{"formula": "FS2SbSr", "sg": "P-1", "case": "S-on-F antisite, Wyckoff 2i, at 0.0 0.25 1.0 in direct coordinates", "xc": "HSE06", "ε(3+/+) − Ev [eV]": 0.56, "Ec − ε(3+/+) [eV]": 1.50, "ε(+/-) − Ev [eV]": 1.54, "Ec − ε(+/-) [eV]": 0.52}
{"formula": "Hg2Cd", "sg": "I4/mmm", "xc": "r²SCAN", "Hg 5d PDOS per atom integrated over occupied states": 10, "centroid of the occupied Hg 5d PDOS (EF = 0) [eV]": -7.46, "Cd 4d PDOS per atom integrated over occupied states": 10, "centroid of the occupied Cd 4d PDOS (EF = 0) [eV]": -9.41}
{"formula": "Y-Ta-Sn compound YTaSn", "sg": "P4/nmm", "xc": "r²SCAN", "bare Drude plasma energy [eV]": 3.39, "smallest principal value of unscreened ħω_p [eV]": 1.96, "lowest bulk plasmon energy [eV]": 15.48, "solar absorptance of an opaque sample [%]": 50, "light transmittance τv of a 10 nm layer [%]": 25, "hyperbolic bandwidth [eV]": 0.00}
{"formula": "ordered Hg0.5Zn0.5S", "sg": "Pna21", "xc": "r²SCAN", "G [GPa]": 23.6, "modulus of elasticity in tension [GPa]": 63.4, "Poisson ratio": 0.34, "mass density [g/cm³]": 6.09, "bulk modulus −V(∂P/∂V) [GPa]": 67.6, "A^U": 0.25}
{"formula": "Ta-Mn compound Ta2Mn", "sg": "I4/mmm", "xc": "PET-OMat-S (machine-learned potential)", "modulus of rigidity (Hill average) [GPa]": 91.64, "Young's modulus E in the Hill approximation [GPa]": 240.9, "elastic constant C11 [GPa]": 358.7, "elastic constant C12 [GPa]": 137.8, "elastic constant C13 [GPa]": 160.3, "elastic constant C33 [GPa]": 311.6}
{"formula": "TiS", "sg": "P63/mmc", "xc": "r²SCAN", "lowest optical-branch frequency at the BZ center (negative for an imaginary mode) [cm-1]": 244.5}
{"formula": "Mg-Ti-Sn compound MgTi2Sn", "sg": "P4/mmm", "xc": "HSE06", "density of states within about 0.4 eV of the Fermi energy [states/eV per atom]": 0.645, "modulus of rigidity (Hill average) [GPa]": 63.57, "Young's modulus E in the Hill approximation [GPa]": 157.0, "elastic constant C11 [GPa]": 154.8, "elastic constant C12 [GPa]": 71.55, "elastic constant C13 [GPa]": 71.29}
{"formula": "sodium platinum selenide Na2PtSe2", "sg": "Cmc21", "xc": "HSE06+D3", "volume per atom [A^3/atom]": 20.8}